When Y4CaSe5 in I4/m is calculated with DFT (r2SCAN), the wavelength (dip in reflectance) is 430 nm and the reflectance (dip in reflectance) is 6 %.
We ran DFT (PBEsol) on RuPdF6 in R-3 (remark: without LO-TO splitting) and found that its top optical phonon is 555 cm-1.